Computed values

Crystal  Space group  Case  Functional  Remark  Result
MgGeSb2  I-42d  -  r2SCAN meta-GGA  -  r2SCAN gap without the coupling 0.76 eV
Fe4Ni5  -  (100) film, about 11 Å thick ({110} on the underlying cubic axes), with Mn for the outermost Fe  GGA-PBEsol  -  density of states within about 0.2 eV of the Fermi level 0.986 states/eV per atom; spin polarisation near the Fermi level -64.34 %; largest spin moment on one atom 3.781 μB
Al0.95Ta0.05O1.55 glass  -  -  r²SCAN+rVV10  a learned potential made the glass  harmonic heat capacity (500 K) 0.890 J/(g K); harmonic heat capacity (600 K) 0.938 J/(g K)
BaPt2Zn4  P42/mnm  -  MACE-MPA-0 (machine-learned potential)  -  bulk modulus 74 GPa